Ca2ScIr4Ge3 (space group P-4m2)
functional: r²SCAN
interband ε2 (0.5 eV): 46
interband ε2 (0.75 eV): 31
interband ε2 (1 eV): 21
interband ε2 (1.25 eV): 20
interband ε2 (1.5 eV): 19
interband ε2 (2 eV): 16

double perovskite TaNdSr2O6, H at an interstitial site, in the growth that favours it most
functional: r2SCAN with HSE06 band edges
formation energy with Fermi level at valence band top (charge +1): -1.96 eV
formation energy with Fermi level at valence band top (charge -1): 6.11 eV